{"formula": "wurtzite indium nitride", "xc": "optB88-vdW", "unit cell volume (4 atoms) [Å³]": 65.71}